Al4Au2Y (space group Pnma) was studied in r2SCAN meta-GGA, where its Y 4d projected DOS at the Fermi level (states/eV per Y atom) equals 0.46, its Au 5d projected DOS at the Fermi level (states/eV per Au atom) equals 0.040 and its Al 3p projected DOS at the Fermi level (states/eV per Al atom) equals 0.18.
Au5GeMg (space group P4/mmm) was studied in r2SCAN meta-GGA, where its Au 5d projected DOS at the Fermi level (states/eV per Au atom) equals 0.10, its Ge 4s projected DOS at the Fermi level (states/eV per Ge atom) equals 0.079 and its Ge 4p projected DOS at the Fermi level (states/eV per Ge atom) equals 0.62.
Au3BaLa (space group Cmcm) was studied in r2SCAN meta-GGA, where its Ba 5d projected DOS at the Fermi level (states/eV per Ba atom) equals 0.51, its La 5d projected DOS at the Fermi level (states/eV per La atom) equals 1.08, its La 4f projected DOS at the Fermi level (states/eV per La atom) equals 0.10 and its Au 5d projected DOS at the Fermi level (states/eV per Au atom) equals 0.046.
Al2Ca3In4 (space group C2/m) was studied in r2SCAN meta-GGA, where its Ca 3d projected DOS at the Fermi level (states/eV per Ca atom) equals 0.44, its In 5s projected DOS at the Fermi level (states/eV per In atom) equals 0.038, its In 5p projected DOS at the Fermi level (states/eV per In atom) equals 0.41 and its Al 3p projected DOS at the Fermi level (states/eV per Al atom) equals 0.19.
ErSn2Zn (space group P4/nmm) was studied in r2SCAN meta-GGA, where its Er 5d projected DOS at the Fermi level (states/eV per Er atom) equals 0.60, its Zn 3d projected DOS at the Fermi level (states/eV per Zn atom) equals 0.010, its Sn 5s projected DOS at the Fermi level (states/eV per Sn atom) equals 0.042 and its Sn 5p projected DOS at the Fermi level (states/eV per Sn atom) equals 0.34.
Within r2SCAN+rVV10, In4SnTe3 (space group I4/mcm) is found to have an In 5s projected DOS at the Fermi level (states/eV per In atom) of 0.015, an In 5p projected DOS at the Fermi level (states/eV per In atom) of 0.062, a Sn 5s projected DOS at the Fermi level (states/eV per Sn atom) of 0.003, a Sn 5p projected DOS at the Fermi level (states/eV per Sn atom) of 0.099, a Te 5s projected DOS at the Fermi level (states/eV per Te atom) of 0.016 and a Te 5p projected DOS at the Fermi level (states/eV per Te atom) of 0.024.
Al2VZn (space group I-4m2) was studied in r2SCAN meta-GGA, where its V 3d projected DOS at the Fermi level (states/eV per V atom) equals 0.87, its Zn 3d projected DOS at the Fermi level (states/eV per Zn atom) equals 0.015 and its Al 3p projected DOS at the Fermi level (states/eV per Al atom) equals 0.14.
B14BeLi (space group Imma) was studied in r2SCAN meta-GGA, where its B 2p projected DOS at the Fermi level (states/eV per B atom) equals 0.15.
Co2RhTe6 (space group C2/m) was studied in r2SCAN meta-GGA, where its Co 3d projected DOS at the Fermi level (states/eV per Co atom) equals 0.39, its Rh 4d projected DOS at the Fermi level (states/eV per Rh atom) equals 0.38, its Te 5s projected DOS at the Fermi level (states/eV per Te atom) equals 0.028 and its Te 5p projected DOS at the Fermi level (states/eV per Te atom) equals 0.14.
Sc5Y2 (space group C2/m) was studied in r2SCAN meta-GGA, where its Y 4d projected DOS at the Fermi level (states/eV per Y atom) equals 0.93 and its Sc 3d projected DOS at the Fermi level (states/eV per Sc atom) equals 0.83.
Within r2SCAN meta-GGA, Au9Ca2Sn (space group R-3m) is found to have a Ca 3d projected DOS at the Fermi level (states/eV per Ca atom) of 0.23, an Au 5d projected DOS at the Fermi level (states/eV per Au atom) of 0.068, a Sn 5s projected DOS at the Fermi level (states/eV per Sn atom) of 0.045 and a Sn 5p projected DOS at the Fermi level (states/eV per Sn atom) of 0.77.
Within r2SCAN meta-GGA, Ca2Cu4Ge3Sn (space group P-4m2) is found to have a Ca 3d projected DOS at the Fermi level (states/eV per Ca atom) of 0.27, a Cu 3d projected DOS at the Fermi level (states/eV per Cu atom) of 0.14, a Sn 5s projected DOS at the Fermi level (states/eV per Sn atom) of 0.081, a Sn 5p projected DOS at the Fermi level (states/eV per Sn atom) of 0.33, a Ge 4s projected DOS at the Fermi level (states/eV per Ge atom) of 0.049 and a Ge 4p projected DOS at the Fermi level (states/eV per Ge atom) of 0.50.